Calculated properties

Compound & Method & Remark & Result \\
\hline
manganese(II) fluoride (100)/RbLuSe₂(101̄1) interface & r²SCAN+rVV10 & - & ideal work of separation 0.62 J m-2; minimum distance across the interface d_min 2.15 Å; interface dipole 1.59 eV \\
Co₂FeAl(111)/magnesium iodide (0001) interface & r²SCAN+rVV10 & this method failed a lab check: work of separation & ideal work of separation 0.479 J m-2 \\
Fd-3m PrPt2(110) on P4/mmm MnIr(112) & r²SCAN+rVV10 & - & ideal work of separation 4.20 J m-2; minimum distance across the interface d_min 2.67 Å; contact potential difference Φ(PrPt₂) − Φ(MnIr) -1.08 eV \\
I4/mcm Fe2B(101) on I4/mmm HfH2(112) & r²SCAN+rVV10 & - & ideal work of separation 3.44 J m-2; minimum distance across the interface d_min 1.74 Å; contact potential difference Φ(Fe₂B) − Φ(HfH₂) 0.82 eV \\
barium telluride (100)/CdZnTe₂(100) [zincblende (110)] interface & r²SCAN+rVV10 & - & ideal work of separation 0.330 J m-2; minimum distance across the interface d_min 2.93 Å; interface dipole -1.09 eV \\
4H SiC(10-10) on Pnma SrCaSn(100), fit 2 & r²SCAN+rVV10 & - & ideal work of separation 1.71 J m-2; minimum distance across the interface d_min 2.45 Å; interface dipole 2.57 eV \\
R-3m CaCN2(01-12) on Fm-3m LiCl(100) & r²SCAN+rVV10 & - & ideal work of separation 0.609 J m-2; minimum distance across the interface d_min 2.14 Å; interface dipole -0.792 eV \\
CuMnAs(100)/palladium monotelluride (0001) interface & r²SCAN+rVV10 & - & ideal work of separation 1.60 J m-2; minimum distance across the interface d_min 2.48 Å; contact potential difference Φ(CuMnAs) − Φ(PdTe) -0.449 eV \\
gallium phosphate (101̄0)/rhombohedral gallium oxide (011̄2) interface, coincidence cell 2 & r²SCAN+rVV10 & - & ideal work of separation 1.10 J m-2; minimum distance across the interface d_min 1.83 Å \\
ZrW₂(111)/CoSn(0001) interface & r²SCAN+rVV10 & - & ideal work of separation 5.18 J m-2; minimum distance across the interface d_min 2.44 Å; contact potential difference Φ(ZrW₂) − Φ(CoSn) 0.539 eV \\
AuSn(0001)/niobium diboride (101̄1) interface & r²SCAN+rVV10 & - & ideal work of separation 1.57 J m-2; minimum distance across the interface d_min 2.17 Å; contact potential difference Φ(AuSn) − Φ(NbB₂) -0.26 eV \\
sodium bromide (100)/silicon(110) interface, coincidence cell 2 & r²SCAN+rVV10 & - & ideal work of separation 0.265 J m-2; minimum distance across the interface d_min 2.47 Å; interface dipole -1.61 eV \\
arsenic(0001)/tungsten disulfide (0001) interface & r²SCAN+rVV10 & this method failed a lab check: work of separation & ideal work of separation 0.30 J m-2 \\
cadmium fluoride (111)/magnesium telluride (101̄0) interface & r²SCAN+rVV10 & - & ideal work of separation 0.867 J m-2; minimum distance across the interface d_min 1.83 Å; interface dipole -0.528 eV \\
W(110) on MgO(110) (rock salt structure) & r²SCAN+rVV10 & this method failed a lab check: a work of adhesion's change between two substrates & ideal work of separation 2.06 J m-2; effective work of adhesion min(W_sep, 2γ_metal) 2.06 J m-2; equilibrium contact angle 118 ° \\
Cmcm ZrSi(001) on R-3m BaGeF6(01-12) & r²SCAN+rVV10 & this method failed a lab check: work of separation & ideal work of separation 0.66 J m-2 \\
Sr₃P₂O₈(0001)/In₆WO₁₂(0001) interface & r²SCAN+rVV10 & - & ideal work of separation 0.67 J m-2; minimum distance across the interface d_min 2.32 Å; interface dipole -2.26 eV \\
CuPN₂(110)/bismuth scandate (010) interface & r²SCAN+rVV10 & - & ideal work of separation 2.14 J m-2; minimum distance across the interface d_min 1.57 Å \\
Gd₂BiO₂(001)/Mo₃Te₄(112̄0) interface & r²SCAN+rVV10 & - & ideal work of separation 2.03 J m-2; minimum distance across the interface d_min 3.06 Å; contact potential difference Φ(Gd₂BiO₂) − Φ(Mo₃Te₄) -1.25 eV \\
I4/mcm Fe2B(001) on P63/mmc NiSb(10-10), fit 2 & r²SCAN+rVV10 & - & ideal work of separation 2.50 J m-2; minimum distance across the interface d_min 2.07 Å; contact potential difference Φ(Fe₂B) − Φ(NiSb) 0.519 eV \\
lanthanum nitride (100)/antimony trisulfide (100) interface & r²SCAN+rVV10 & - & ideal work of separation 0.547 J m-2; minimum distance across the interface d_min 3.06 Å; interface dipole -1.08 eV \\
dimolybdenum carbide (110) (ζ-Fe2N structure)–CuZn(110) interface & r²SCAN+rVV10 & - & ideal work of separation 3.20 J m-2; effective work of adhesion min(W_sep, 2γ_metal) 3.20 J m-2; equilibrium contact angle 10 °; vertical distance across the interface 1.86 Å \\
cubic cadmium selenide (110)/silver(III) oxide (010) interface & r²SCAN+rVV10 & - & ideal work of separation 2.06 J m-2; minimum distance across the interface d_min 1.70 Å; interface dipole -0.320 eV \\
rhombohedral lanthanum aluminate (101̄4)/lanthanum ferrite (100) interface & r²SCAN+rVV10 & - & ideal work of separation 3.35 J m-2; minimum distance across the interface d_min 1.89 Å; interface dipole -0.17 eV \\